Calculated properties

1. La2Pt3Zn5 [Ibam]: r2SCAN meta-GGA worst-axis resistivity scaling figure of merit ρ$_0$ × λ 34.8 ×10⁻¹⁶ Ω m²
2. LaCu2As2 [P4/nmm]: r2SCAN meta-GGA worst-axis resistivity scaling figure of merit ρ$_0$ × λ 178 ×10⁻¹⁶ Ω m²
3. BaPd8P2 [C2/m]: r2SCAN meta-GGA worst-axis resistivity scaling figure of merit ρ$_0$ × λ 34.3 ×10⁻¹⁶ Ω m²
4. La$_2$AgZn$_3$Ge$_4$ [P$\bar{4}$m2]: r2SCAN meta-GGA worst-axis resistivity scaling figure of merit ρ$_0$ × λ 124 ×10⁻¹⁶ Ω m²